Calculated properties

Crystal	Space group	Method	Result
tetragonal Ga5RuSc	P4/mmm, tetragonal	r2SCAN meta-GGA	stiffness matrix element C11 187 GPa; stiffness matrix element C12 33.6 GPa; stiffness matrix element C13 83.5 GPa; stiffness matrix element C33 166 GPa; stiffness matrix element C44 62.7 GPa; stiffness matrix element C66 29.5 GPa
monoclinic Sn3InIr2Ca2	Cm, monoclinic	r2SCAN meta-GGA	stiffness matrix element C46 -0.2 GPa